Task: estimate the r2SCAN+U result for Cl₆CuFeK₂ in Fm3̄m, no. 225.
Answer: magnetic ordering temperature in the mean-field approximation 124 K, Weiss temperature -373 K, magnon bandwidth 26 meV and maximum spin wave speed c_max 19 km s⁻¹

Q: What does DFT-HSE06 give for Mo₅Ti₃ in P4mm, no. 99?
A: The calculated E_g is 0.00 eV.

Q: What does AM05 give for PbCdSn2Se4 in I4/mmm (on the lattice of PbCdSn2S4)?
A: The near-Fermi-level density of states (DOS, window half-width ≈ 0.2 eV) is 0.077 states/eV per atom.

Task: estimate the r2SCAN+SOC result for valence-band holes in HgMg₃O₄ in Cmmm, no. 65 (remark: The undoped crystal's own electrons and holes change the coefficient by 10 μV/K or more up to 10¹⁸ per cm³ at 900 K, and the second set's often at heavier doping and lower temperature too. Those values hang on the gap, and on giving electrons and holes the same relaxation time. r2SCAN usually makes a gap too narrow. HSE06 gives these bands a gap of 2.09 eV).
Answer: absolute Seebeck coefficient S(T = 600 K) at doping level N = 1e+18 cm⁻³ 697 μV/K, absolute Seebeck coefficient S(T = 600 K) at doping level N = 1e+19 cm⁻³ 499 μV/K, absolute Seebeck coefficient S(T = 600 K) at doping level N = 1e+20 cm⁻³ 301 μV/K and absolute Seebeck coefficient S(T = 600 K) at doping level N = 1e+21 cm⁻³ 120 μV/K

Task: estimate the DFT-r2SCAN result for As₂CaLaPd₅ in P4/mmm, no. 123.
Answer: E_form -0.84 eV/atom

Q: What does DFT-PBEsol give for RuTa₄W in P4/mmm, no. 123?
A: The wavenumber of the lowest-lying optical phonon at the Brillouin zone centre (negative if imaginary) is 74.43 cm^-1, the ab-plane electron-phonon resistivity at 300 K is 7.709 micro-ohm cm, the c-axis ρ_e-ph at 300 K is 14.61 micro-ohm cm, the dimensionless electron–phonon coupling λ_el-ph is 0.285 and the mean free path of electrons at 300 K is 14.06 nm.

Q: What does DFT-r2SCAN give for AgAlGa₂Sc₄ in R3̄m, no. 166?
A: The second-order elastic constant C11 is 161 GPa, the second-order elastic constant C12 is 55.3 GPa, the second-order elastic constant C13 is 39.0 GPa, the second-order elastic constant C33 is 177 GPa, the second-order elastic constant C44 is 32.1 GPa and the second-order elastic constant C14 is -29.1 GPa.

Task: estimate the r2SCAN+rVV10 result for Ba₆Bi₃O in Cmc2₁, no. 36.
Answer: incompressibility 23 GPa

Q: What does r2SCAN+rVV10 give for C3H9ClN4O7 in P-1?
A: The second-order elastic constant C24 is 2.5 GPa, the second-order elastic constant C25 is -2.0 GPa, the second-order elastic constant C26 is -3.7 GPa, the second-order elastic constant C34 is -0.3 GPa, the second-order elastic constant C35 is 0.7 GPa and the second-order elastic constant C36 is 0.9 GPa.

Task: estimate the r2SCAN+rVV10 result for AlBaPtSr in R3m, no. 160.
Answer: D(E_F) 0.71 per eV per atom

Task: estimate the DFT-r2SCAN result for Ni5Rh4 in I4/mmm.
Answer: unscreened Drude plasma energy 5.39 eV, minimum unscreened plasma energy over polarizations 5.19 eV, lowest plasmon energy 22.96 eV, localised surface plasmon Q factor (−ε_1/ε_2) for 633 nm light 0.57, solar energy absorption of an opaque layer 25 % and T_lum (film thickness 10 nm) 14 %

Q: What does DFT-r2SCAN give for Cu₆MnS₁₀Y₄ in P1̄, no. 2?
A: The incompressibility is 89 GPa.

Q: What does DFT-HSE06 give for CsTlSnSe2 in C2/m?
A: The calculated E_g is 1.17 eV.

Task: estimate the r2SCAN+U+rVV10 result for Br₆FeRbY in C2, no. 5.
Answer: largest local spin moment inside an integration sphere 3.66 μ_B

Q: What does r2SCAN+U give for 6H-Ba₃Cr₂O₉W in P6₃/mmc, no. 194?
A: The incompressibility is 140 GPa.

Task: estimate the r2SCAN+rVV10 result for amorphous Si60C27N13 at 2.200 g/cm³ (remark: a learned potential made the glass; this method failed its lab check; its conductivities tend to be low).
Answer: AF thermal conductivity at 300 K 0.757 W m-1 K-1 and thermal diffusivity (300 K) 0.455 mm²/s